EuGeF₆ [Fm3̄m, #225] | r²SCAN | conventional cell volume (Z = 4): 600.0 Å³